Computed values

* HgCd₃S₄ (P4̄m2, No. 115): PET-OMAD-S (machine-learned potential) volume 25 Å³/atom